HSE06+D3(BJ) gives Rh substituting for Mo in 3R-MoS2 in R3m (7.69% Rh) a calculated widest DOS gap near the Fermi level E$_F$ of 0.841 eV, a calculated energy gap between occupied and unoccupied states of 0.841 eV, a net μ$_{spin}$ per cell of 3 μB and a maximum site-projected spin moment of 0.552 μB.